Calculated properties

Compound, Space group, Theory, ΔEf [eV per atom]
orthorhombic Cu2RhF6, "Pnnm, #58", r2SCAN+U, -1.69